## NiPtGa (space group C2/m)
r2SCAN results
distance to the convex hull: 11 meV per atom
energy of cohesion: 4.88 eV atom⁻¹
total DOS at the Fermi energy: 0.39 per eV per atom
bare linear specific-heat coefficient γb: 2.79 mJ/(mol K²)
ρ: 13.51 g/cm3
ΔEf with SOC: -0.469 eV atom⁻¹

## CoAg₂CuSn₄ (space group P3m1)
PBEsol+DMFT results
Sommerfeld coefficient γ: 9.640 mJ/(mol K²)

## nickel-zirconium-titanium amorphous alloy (64 at.% Ni, 19 at.% Zr and 17 at.% Ti)
r2SCAN results
remark: a learned potential made the glass; some cells are partly ordered
S_vib(300 K): 3.91 k_B per atom
E_ZPE: 32.7 meV per atom

## Rb₂YPuO₆ (space group Fm3̄m)
r2SCAN results
phonon entropy at 50 K: 21 J/(mol K)
phonon entropy at 100 K: 76 J/(mol K)
phonon entropy at 200 K: 180 J/(mol K)
phonon entropy at 298 K: 260 J/(mol K)
phonon entropy at 600 K: 419 J/(mol K)
phonon entropy at 1000 K: 542 J/(mol K)

## cesium manganate(VI) (Cs2MnO4) (space group Pnma)
r2SCAN+U results
CV,m at 50 K: 65.8 J/(mol K)
CV,m at 100 K: 96.6 J/(mol K)
CV,m at 200 K: 124.6 J/(mol K)
CV,m at 298 K: 140.7 J/(mol K)
CV,m at 600 K: 161.7 J/(mol K)
CV,m at 1000 K: 169.4 J/(mol K)

## RbRa4O5 (space group C2/m)
r2SCAN results
distance to the convex hull: 31 meV per atom
energy of cohesion: 4.30 eV atom⁻¹
total DOS at the Fermi energy: 0.37 per eV per atom
bare linear specific-heat coefficient γb: 8.8 mJ/(mol K²)
ρ: 7.65 g/cm3
ΔEf with SOC: -2.228 eV atom⁻¹

## Fe3GaN (space group Cmcm), +1% biaxial strain in the (001) plane
PBEsol+DMFT results
Sommerfeld coefficient γ: 104.70 mJ/(mol K²)

## Au₃In₂ with 6/12 of the Au sublattice occupied by Pd and 4/8 of the In sublattice by Sb
r2SCAN results
relative volume of formation: -4.54 %
formation energy: -0.309 eV/atom
energy relative to competing phases: 0.038 eV/atom